r2SCAN meta-GGA run on tetragonal Ga2PdRhLa in #129 finished: mean Bader basin volume V_Bader of La = 21.6 Å3, mean Bader basin volume V_Bader of Rh = 20.2 Å3, mean Bader basin volume V_Bader of Pd = 22.7 Å3, mean Bader basin volume V_Bader of Ga = 15.6 Å3
r2SCAN meta-GGA run on tetragonal CuPd2Mn in #139 finished: mean Bader basin volume V_Bader of Mn = 10.7 Å3, mean Bader basin volume V_Bader of Pd = 16.8 Å3, mean Bader basin volume V_Bader of Cu = 11.8 Å3
r2SCAN meta-GGA run on tetragonal CoMnMg in #99 finished: mean Bader basin volume V_Bader of Mg = 9.1 Å3, mean Bader basin volume V_Bader of Mn = 16.6 Å3, mean Bader basin volume V_Bader of Co = 18.2 Å3
r2SCAN meta-GGA run on orthorhombic Zn3Ag8Ca3 in #71 finished: mean Bader basin volume V_Bader of Ca = 14.8 Å3, mean Bader basin volume V_Bader of Ag = 23.8 Å3, mean Bader basin volume V_Bader of Zn = 17.8 Å3
r2SCAN+rVV10 run on orthorhombic MoY2Te3O12 in #62 finished: mean Bader basin volume V_Bader of Y = 11.9 Å3, mean Bader basin volume V_Bader of Mo = 10.3 Å3, mean Bader basin volume V_Bader of Te = 16.5 Å3, mean Bader basin volume V_Bader of O = 13.9 Å3
r2SCAN meta-GGA run on Ba3AgZn3 in C2/m finished: mean Bader basin volume V_Bader of Ba = 33.2 Å3, mean Bader basin volume V_Bader of Ag = 31.6 Å3, mean Bader basin volume V_Bader of Zn = 32.3 Å3
r2SCAN meta-GGA run on tetragonal BiAu2Mg3 in #123 finished: mean Bader basin volume V_Bader of Mg = 6.6 Å3, mean Bader basin volume V_Bader of Au = 32.3 Å3, mean Bader basin volume V_Bader of Bi = 39.2 Å3
r2SCAN meta-GGA run on monoclinic TiNb2O7 (titanium niobium oxide) in #8 finished: mean Bader basin volume V_Bader of Ti = 7.2 Å3, mean Bader basin volume V_Bader of Nb = 9.3 Å3, mean Bader basin volume V_Bader of O = 15.0 Å3
r2SCAN+U+rVV10 run on orthorhombic MoOF2 in #71 finished: mean Bader basin volume V_Bader of Mo = 11.3 Å3, mean Bader basin volume V_Bader of O = 13.9 Å3, mean Bader basin volume V_Bader of F = 13.3 Å3
r2SCAN meta-GGA run on tetragonal ZnGdAsO in #129 finished: mean Bader basin volume V_Bader of Gd = 15.9 Å3, mean Bader basin volume V_Bader of Zn = 13.8 Å3, mean Bader basin volume V_Bader of As = 27.8 Å3, mean Bader basin volume V_Bader of O = 12.7 Å3
r2SCAN meta-GGA run on tetragonal AlMnPt2 in #123 finished: mean Bader basin volume V_Bader of Pt = 21.2 Å3, mean Bader basin volume V_Bader of Mn = 9.9 Å3, mean Bader basin volume V_Bader of Al = 5.7 Å3
r2SCAN meta-GGA run on tetragonal SnNi6Se2 in #107 finished: mean Bader basin volume V_Bader of Ni = 11.5 Å3, mean Bader basin volume V_Bader of Sn = 14.8 Å3, mean Bader basin volume V_Bader of Se = 20.5 Å3
r2SCAN+rVV10 run on C4H6O2N2 in P21/c finished: mean Bader basin volume V_Bader of C = 6.3 Å3, mean Bader basin volume V_Bader of H = 4.3 Å3, mean Bader basin volume V_Bader of O = 16.6 Å3, mean Bader basin volume V_Bader of N = 12.9 Å3
r2SCAN meta-GGA run on monoclinic Zn2NiY2 in #12 finished: mean Bader basin volume V_Bader of Y = 17.3 Å3, mean Bader basin volume V_Bader of Ni = 20.1 Å3, mean Bader basin volume V_Bader of Zn = 23.1 Å3
r2SCAN meta-GGA run on tetragonal lanthanum oxychloride finished: mean Bader basin volume V_Bader of La = 19.1 Å3, mean Bader basin volume V_Bader of O = 12.9 Å3, mean Bader basin volume V_Bader of Cl = 27.0 Å3
r2SCAN+rVV10 run on tetragonal C8H24N4P4 in #88 finished: mean Bader basin volume V_Bader of C = 12.5 Å3, mean Bader basin volume V_Bader of H = 7.0 Å3, mean Bader basin volume V_Bader of P = 4.4 Å3, mean Bader basin volume V_Bader of N = 19.6 Å3